Simulation summary

Bi3InO6 in R-3, O vacancy, site 18f at 0.06 0.2 0.39 | r2SCAN with HSE06 band edges (remark: further charges may be stable) | ZPL for capture of a valence-band hole (initial charge state 0) 1.76 eV | relaxation energy for hole capture in charge state 0 0.75 eV | average vibrational quantum for hole capture by a center of charge 0 38 meV | classical energy barrier for hole capture by multiphonon emission at charge 0 0.34 eV | photoluminescence peak energy for radiative recombination of a valence-band hole with the defect in charge state 0 1.01 eV | luminescence band width at room temperature for capture of a hole by the defect with charge 0 0.50 eV
Pd6ZnAl3 in P21/m | r2SCAN | average volume per atom 14.3 Å^3/atom